Calculations on leiteite (zinc metaarsenite) with r2SCAN+rVV10 yield a band-gap shift per unit pressure of -33.8 meV/GPa, a calculated volume deformation potential of the band gap aV of 1.32 eV, a calculated V(∂Eg^dir/∂V) of 2.37 eV and a modulus of hydrostatic compression of 39.2 GPa.

Calculations on cubic Bi4Cu3La3 (#220) with r2SCAN+rVV10 yield a band-gap shift per unit pressure of 1.5 meV/GPa, a calculated volume deformation potential of the band gap aV of -0.11 eV, a calculated V(∂Eg^dir/∂V) of -0.63 eV and a modulus of hydrostatic compression of 70.5 GPa.

Calculations on sulfospurrite (calcium sulphosilicate) with r2SCAN yield a band-gap shift per unit pressure of 58.8 meV/GPa, a calculated volume deformation potential of the band gap aV of -4.55 eV, a calculated V(∂Eg^dir/∂V) of -4.81 eV and a modulus of hydrostatic compression of 77.4 GPa.

With r2SCAN, we obtain for orthorhombic K2PO3F (dipotassium monofluorophosphate) (#62) a band-gap shift per unit pressure of 127 meV/GPa, a calculated volume deformation potential of the band gap aV of -4.11 eV, a calculated V(∂Eg^dir/∂V) of -4.11 eV and a modulus of hydrostatic compression of 32.4 GPa.

Calculations on Cu2GeTeS2 (Imm2) with r2SCAN yield a band-gap shift per unit pressure of 13.8 meV/GPa, a calculated volume deformation potential of the band gap aV of -0.98 eV, a calculated V(∂Eg^dir/∂V) of -3.90 eV and a modulus of hydrostatic compression of 70.9 GPa.

Calculations on Ca8AuP5 (I-4) with r2SCAN yield a band-gap shift per unit pressure of -6.5 meV/GPa, a calculated volume deformation potential of the band gap aV of 0.32 eV, a calculated V(∂Eg^dir/∂V) of 0.09 eV and a modulus of hydrostatic compression of 49.2 GPa.

Calculations on SrLa2Sc2O7 (I4/mmm) with r2SCAN yield a band-gap shift per unit pressure of 4.8 meV/GPa, a calculated volume deformation potential of the band gap aV of -0.70 eV, a calculated V(∂Eg^dir/∂V) of 0.95 eV and a modulus of hydrostatic compression of 148 GPa.

With r2SCAN+rVV10, we obtain for Cu2Mg2(PO4)2(OH)2·5H2O (C2/c) a band-gap shift per unit pressure of 19.8 meV/GPa, a calculated volume deformation potential of the band gap aV of -1.44 eV, a calculated V(∂Eg^dir/∂V) of -1.44 eV, a logarithmic volume derivative of the magnetic moment of 0.05 and a modulus of hydrostatic compression of 72.7 GPa.

Calculations on monoclinic Cr2O12Se4Sr (#10) with r2SCAN+U yield a band-gap shift per unit pressure of 12.0 meV/GPa, a calculated volume deformation potential of the band gap aV of -0.68 eV, a calculated V(∂Eg^dir/∂V) of -1.19 eV, a logarithmic volume derivative of the magnetic moment of 0.06 and a modulus of hydrostatic compression of 56.9 GPa.

Calculations on monoclinic IrLa2NiO6 (#14) with r2SCAN+U yield a band-gap shift per unit pressure of -7.9 meV/GPa, a calculated volume deformation potential of the band gap aV of 1.35 eV, a calculated V(∂Eg^dir/∂V) of 0.98 eV, a logarithmic volume derivative of the magnetic moment of 0.28 and a modulus of hydrostatic compression of 170 GPa.

With r2SCAN+rVV10, we obtain for orthorhombic C6H6CuN5 (#59) a band-gap shift per unit pressure of -29.4 meV/GPa, a calculated volume deformation potential of the band gap aV of 0.41 eV, a calculated V(∂Eg^dir/∂V) of 0.41 eV and a modulus of hydrostatic compression of 14.0 GPa.

With r2SCAN+U, we obtain for trigonal CaFeO6Te (#163) a band-gap shift per unit pressure of 2.0 meV/GPa, a calculated volume deformation potential of the band gap aV of -0.20 eV, a calculated V(∂Eg^dir/∂V) of -0.23 eV, a logarithmic volume derivative of the magnetic moment of 0.15 and a modulus of hydrostatic compression of 98.2 GPa.